With DFT (r2SCAN), we obtain for monoclinic GaLa<sub>2</sub>Ge<sub>6</sub> (No. 12) an E<sub>hull</sub> of 32 meV atom⁻¹, a cohesive energy (E<sub>coh</sub>) of 4.28 eV per atom, a total DOS at the Fermi energy of 0.27 per eV per atom, a bare Sommerfeld coefficient of 5.76 mJ/(mol K²) and a calculated density of 6.52 g/cm^3.

Calculations on tetragonal InRhAu<sub>2</sub> (No. 123) with DFT (r2SCAN) yield an E<sub>hull</sub> of 17 meV atom⁻¹, a cohesive energy (E<sub>coh</sub>) of 3.91 eV per atom, a total DOS at the Fermi energy of 0.23 per eV per atom, a bare Sommerfeld coefficient of 2.12 mJ/(mol K²), a calculated density of 14.92 g/cm^3 and a ΔE<sub>f</sub> with SOC of -0.252 eV per atom.

With DFT (r2SCAN), we obtain for Ca8PdSn2 (C2/m) an E<sub>hull</sub> of 57 meV atom⁻¹, a cohesive energy (E<sub>coh</sub>) of 3.00 eV per atom, a total DOS at the Fermi energy of 0.34 per eV per atom, a bare Sommerfeld coefficient of 8.7 mJ/(mol K²), a calculated density of 3.20 g/cm^3 and a ΔE<sub>f</sub> with SOC of -0.515 eV per atom.

Calculations on orthorhombic CuSrAs<sub>2</sub> (No. 63) with DFT (r2SCAN) yield an E<sub>hull</sub> of 26 meV atom⁻¹, a cohesive energy (E<sub>coh</sub>) of 3.56 eV per atom, a total DOS at the Fermi energy of 0.28 per eV per atom, a bare Sommerfeld coefficient of 2.60 mJ/(mol K²) and a calculated density of 5.90 g/cm^3.

Calculations on tetragonal AlCeGeO (No. 129) with DFT (r2SCAN) yield an E<sub>hull</sub> of 52 meV atom⁻¹, a cohesive energy (E<sub>coh</sub>) of 5.40 eV per atom, a total DOS at the Fermi energy of 0.27 per eV per atom, a bare Sommerfeld coefficient of 2.56 mJ/(mol K²) and a calculated density of 5.63 g/cm^3.

Calculations on monoclinic W<sub>2</sub>P<sub>3</sub> (No. 12) with DFT (r2SCAN) yield an E<sub>hull</sub> of 24 meV atom⁻¹, a cohesive energy (E<sub>coh</sub>) of 5.62 eV per atom, a total DOS at the Fermi energy of 0.30 per eV per atom, a bare Sommerfeld coefficient of 3.55 mJ/(mol K²), a calculated density of 9.83 g/cm^3 and a ΔE<sub>f</sub> with SOC of -0.377 eV per atom.

Calculations on tetragonal Al<sub>5</sub>Fe (No. 140) with DFT (r2SCAN) yield an E<sub>hull</sub> of 53 meV atom⁻¹, a cohesive energy (E<sub>coh</sub>) of 3.87 eV per atom, a total DOS at the Fermi energy of 0.32 per eV per atom, a bare Sommerfeld coefficient of 4.50 mJ/(mol K²) and a calculated density of 3.37 g/cm^3.

Calculations on cubic Zn<sub>4</sub>MgSr (No. 216) with DFT (r2SCAN) yield an E<sub>hull</sub> of 92 meV atom⁻¹, a cohesive energy (E<sub>coh</sub>) of 1.70 eV per atom, a total DOS at the Fermi energy of 0.38 per eV per atom, a bare Sommerfeld coefficient of 5.40 mJ/(mol K²) and a calculated density of 5.35 g/cm^3.

With r2SCAN+rVV10, we obtain for cubic In<sub>5</sub>ZnSe<sub>8</sub> (No. 216) an E<sub>hull</sub> of 45 meV atom⁻¹, a cohesive energy (E<sub>coh</sub>) of 3.27 eV per atom, a total DOS at the Fermi energy of 0.20 per eV per atom, a bare Sommerfeld coefficient of 6.6 mJ/(mol K²) and a calculated density of 5.84 g/cm^3.

Calculations on cubic Mn<sub>23</sub>Th<sub>6</sub> (No. 225) with DFT (r2SCAN) yield an E<sub>hull</sub> of 0.0 meV atom⁻¹, a cohesive energy (E<sub>coh</sub>) of 3.83 eV per atom, a total DOS at the Fermi energy of 0.55 per eV per atom, a bare Sommerfeld coefficient of 38.0 mJ/(mol K²), a calculated density of 8.30 g/cm^3 and a ΔE<sub>f</sub> with SOC of -0.047 eV per atom.

With DFT (r2SCAN), we obtain for orthorhombic PdMgLa (No. 51) an E<sub>hull</sub> of 23 meV atom⁻¹, a cohesive energy (E<sub>coh</sub>) of 3.88 eV per atom, a total DOS at the Fermi energy of 0.66 per eV per atom, a bare Sommerfeld coefficient of 4.65 mJ/(mol K²) and a calculated density of 6.10 g/cm^3.

With DFT (r2SCAN), we obtain for tetragonal AlMn<sub>2</sub>MgGe<sub>2</sub> (No. 99) an E<sub>hull</sub> of 59 meV atom⁻¹, a cohesive energy (E<sub>coh</sub>) of 3.45 eV per atom, a total DOS at the Fermi energy of 0.36 per eV per atom, a bare Sommerfeld coefficient of 5.10 mJ/(mol K²) and a calculated density of 5.09 g/cm^3.

Calculations on monoclinic SnInSb (No. 8) with r2SCAN+rVV10 yield an E<sub>hull</sub> of 137 meV atom⁻¹, a cohesive energy (E<sub>coh</sub>) of 2.97 eV per atom, a total DOS at the Fermi energy of 0.38 per eV per atom, a bare Sommerfeld coefficient of 2.67 mJ/(mol K²), a calculated density of 7.18 g/cm^3 and a ΔE<sub>f</sub> with SOC of 0.003 eV per atom.

Calculations on Mg4Pd2Cu (R-3m) with DFT (r2SCAN) yield an E<sub>hull</sub> of 60 meV atom⁻¹, a cohesive energy (E<sub>coh</sub>) of 3.11 eV per atom, a total DOS at the Fermi energy of 0.37 per eV per atom, a bare Sommerfeld coefficient of 6.16 mJ/(mol K²) and a calculated density of 5.08 g/cm^3.

Calculations on tetragonal InZrHfSc (No. 129) with DFT (r2SCAN) yield an E<sub>hull</sub> of 71 meV atom⁻¹, a cohesive energy (E<sub>coh</sub>) of 4.86 eV per atom, a total DOS at the Fermi energy of 0.88 per eV per atom, a bare Sommerfeld coefficient of 8.28 mJ/(mol K²), a calculated density of 7.96 g/cm^3 and a ΔE<sub>f</sub> with SOC of -0.245 eV per atom.

With DFT (r2SCAN), we obtain for orthorhombic InCu<sub>14</sub>Mn (No. 38) an E<sub>hull</sub> of 67 meV atom⁻¹, a cohesive energy (E<sub>coh</sub>) of 3.72 eV per atom, a total DOS at the Fermi energy of 0.36 per eV per atom, a bare Sommerfeld coefficient of 13.6 mJ/(mol K²) and a calculated density of 8.93 g/cm^3.

Calculations on tetragonal HgPd<sub>6</sub>Pu (No. 123) with DFT (r2SCAN) yield an E<sub>hull</sub> of 0.0 meV atom⁻¹, a cohesive energy (E<sub>coh</sub>) of 4.01 eV per atom, a total DOS at the Fermi energy of 0.38 per eV per atom, a bare Sommerfeld coefficient of 7.20 mJ/(mol K²), a calculated density of 13.38 g/cm^3 and a ΔE<sub>f</sub> with SOC of -0.498 eV per atom.

Calculations on rhombohedral Pt<sub>6</sub>Ba<sub>2</sub>GeAs (No. 166) with DFT (r2SCAN) yield an E<sub>hull</sub> of 38 meV atom⁻¹, a cohesive energy (E<sub>coh</sub>) of 5.24 eV per atom, a total DOS at the Fermi energy of 0.40 per eV per atom, a bare Sommerfeld coefficient of 9.5 mJ/(mol K²), a calculated density of 12.17 g/cm^3 and a ΔE<sub>f</sub> with SOC of -0.696 eV per atom.

Calculations on cubic Fe<sub>2</sub>MnMo (No. 216) with DFT (r2SCAN) yield an E<sub>hull</sub> of 156 meV atom⁻¹, a cohesive energy (E<sub>coh</sub>) of 4.39 eV per atom, a total DOS at the Fermi energy of 0.72 per eV per atom, a bare Sommerfeld coefficient of 6.76 mJ/(mol K²) and a calculated density of 8.67 g/cm^3.

Calculations on Sc2TiNi4Si4 (Immm) with DFT (r2SCAN) yield an E<sub>hull</sub> of 45 meV atom⁻¹, a cohesive energy (E<sub>coh</sub>) of 5.35 eV per atom, a total DOS at the Fermi energy of 0.57 per eV per atom, a bare Sommerfeld coefficient of 14.9 mJ/(mol K²) and a calculated density of 5.36 g/cm^3.

Calculations on monoclinic Ni<sub>2</sub>Ce<sub>3</sub>Si<sub>4</sub> (No. 12) with DFT (r2SCAN) yield an E<sub>hull</sub> of 4 meV atom⁻¹, a cohesive energy (E<sub>coh</sub>) of 5.24 eV per atom, a total DOS at the Fermi energy of 1.14 per eV per atom, a bare Sommerfeld coefficient of 24.21 mJ/(mol K²) and a calculated density of 6.10 g/cm^3.

Calculations on orthorhombic Cu<sub>3</sub>RhCa<sub>4</sub> (No. 25) with DFT (r2SCAN) yield an E<sub>hull</sub> of 23 meV atom⁻¹, a cohesive energy (E<sub>coh</sub>) of 3.37 eV per atom, a total DOS at the Fermi energy of 0.52 per eV per atom, a bare Sommerfeld coefficient of 9.76 mJ/(mol K²) and a calculated density of 4.06 g/cm^3.

Calculations on CsHgZnF6 (Imma) with DFT (r2SCAN) yield an E<sub>hull</sub> of 18 meV atom⁻¹, a cohesive energy (E<sub>coh</sub>) of 3.01 eV per atom, a total DOS at the Fermi energy of 0.28 per eV per atom, a bare Sommerfeld coefficient of 5.85 mJ/(mol K²), a calculated density of 5.40 g/cm^3 and a ΔE<sub>f</sub> with SOC of -2.136 eV per atom.

With DFT (r2SCAN), we obtain for orthorhombic CoY<sub>7</sub>Se<sub>5</sub> (No. 36) an E<sub>hull</sub> of 49 meV atom⁻¹, a cohesive energy (E<sub>coh</sub>) of 5.12 eV per atom, a total DOS at the Fermi energy of 0.40 per eV per atom, a bare Sommerfeld coefficient of 12.2 mJ/(mol K²) and a calculated density of 5.54 g/cm^3.